First-principles data

## Cu₂GaTe₂Se (No. 9)
r2SCAN+rVV10 results
bulk modulus K: 65 GPa

## Ti2CuAu (P4mm)
r2SCAN results
bulk modulus K: 152 GPa

## Ru₆ZnAl₅ (No. 71)
r2SCAN results
bulk modulus K: 219 GPa

## tenorite (CuO)
r2SCAN+U+rVV10 results
bulk modulus K: 117 GPa